DFT results

Crystal & Symmetry & Method & Result \\
\hline
C$_{13}$H$_{16}$BNO$_{2}$ & C2/c, No. 15 & r²SCAN+rVV10 & pressure coefficient of the band gap dE_g/dP -105 meV/GPa; calculated ∂E$_{g}$/∂(ln V) 0.81 eV; calculated hydrostatic deformation potential of the lowest direct gap (dE/d ln V) 1.03 eV; K 7.7 GPa \\
barium lutetium oxide Ba$_{2}$Lu$_{2}$O$_{5}$ & Ima2, No. 46 & r2SCAN & pressure coefficient of the band gap dE_g/dP -7.6 meV/GPa; calculated ∂E$_{g}$/∂(ln V) 0.75 eV; calculated hydrostatic deformation potential of the lowest direct gap (dE/d ln V) 0.75 eV; K 98.0 GPa \\
gadolinium zirconium oxide Gd$_{2}$ZrO$_{5}$ & Cmcm, No. 63 & r2SCAN & pressure coefficient of the band gap dE_g/dP 3.7 meV/GPa; calculated ∂E$_{g}$/∂(ln V) -0.53 eV; calculated hydrostatic deformation potential of the lowest direct gap (dE/d ln V) -0.58 eV; relative change in magnetic moment per unit volumetric strain, (dM/M)/(dV/V) 0.02; K 144 GPa \\
strontium calcium sulfide SrCa$_{5}$S$_{6}$ & C2/m, No. 12 & r2SCAN & pressure coefficient of the band gap dE_g/dP -37.1 meV/GPa; calculated ∂E$_{g}$/∂(ln V) 2.21 eV; calculated hydrostatic deformation potential of the lowest direct gap (dE/d ln V) 1.39 eV; K 59.5 GPa \\
gallium selenide Ga$_{2}$Se$_{5}$ & C2/m, No. 12 & r²SCAN+rVV10 & pressure coefficient of the band gap dE_g/dP -24.8 meV/GPa; calculated ∂E$_{g}$/∂(ln V) 0.51 eV; calculated hydrostatic deformation potential of the lowest direct gap (dE/d ln V) 0.09 eV; K 20.6 GPa \\
BaPd(IO$_{3}$)$_{4}$ & P1, No. 1 & r2SCAN & pressure coefficient of the band gap dE_g/dP 12.8 meV/GPa; calculated ∂E$_{g}$/∂(ln V) -0.27 eV; calculated hydrostatic deformation potential of the lowest direct gap (dE/d ln V) -0.60 eV; K 21.0 GPa \\
BaGaAsO & P63mc & r2SCAN & pressure coefficient of the band gap dE_g/dP 67.0 meV/GPa; calculated ∂E$_{g}$/∂(ln V) -3.89 eV; calculated hydrostatic deformation potential of the lowest direct gap (dE/d ln V) -3.89 eV; K 58.0 GPa \\
potassium bismuth oxide KBiO$_{2}$ & C2/c, No. 15 & r2SCAN & pressure coefficient of the band gap dE_g/dP -84.1 meV/GPa; calculated ∂E$_{g}$/∂(ln V) 2.31 eV; calculated hydrostatic deformation potential of the lowest direct gap (dE/d ln V) 2.31 eV; K 27.5 GPa \\
nickel palladium oxide NiPdO$_{3}$ & R$\bar{3}$, No. 148 & r²SCAN+U & pressure coefficient of the band gap dE_g/dP 5.5 meV/GPa; calculated ∂E$_{g}$/∂(ln V) -1.09 eV; calculated hydrostatic deformation potential of the lowest direct gap (dE/d ln V) -0.84 eV; relative change in magnetic moment per unit volumetric strain, (dM/M)/(dV/V) 0.07; K 199 GPa \\
C4H7LiO2 & P21/c & r²SCAN+rVV10 & pressure coefficient of the band gap dE_g/dP 22.6 meV/GPa; calculated ∂E$_{g}$/∂(ln V) -0.28 eV; calculated hydrostatic deformation potential of the lowest direct gap (dE/d ln V) -0.30 eV; K 12.6 GPa \\
selenium monosulfide & P1, No. 1 & r²SCAN+rVV10 & pressure coefficient of the band gap dE_g/dP -195 meV/GPa; calculated ∂E$_{g}$/∂(ln V) 2.43 eV; calculated hydrostatic deformation potential of the lowest direct gap (dE/d ln V) 2.72 eV; K 12.5 GPa \\
Tutton salt Tl$_{2}$Mn(SO$_{4}$)$_{2}$·6H$_{2}$O & - & r²SCAN+U+rVV10 & pressure coefficient of the band gap dE_g/dP -18.9 meV/GPa; calculated ∂E$_{g}$/∂(ln V) 0.56 eV; calculated hydrostatic deformation potential of the lowest direct gap (dE/d ln V) 0.46 eV; relative change in magnetic moment per unit volumetric strain, (dM/M)/(dV/V) 0.00; K 29.8 GPa \\